{"formula": "beta-Sr2SiO4", "sg": "P21/c", "case": "Fe on Sr's site, site 4e at 0.31 0.16 0.08", "xc": "r²SCAN with HSE06 band edges", "N_unpaired (q = +2)": 4, "N_unpaired (q = +1)": 5, "N_unpaired (q = 0)": 4, "N_unpaired (q = -1)": 3}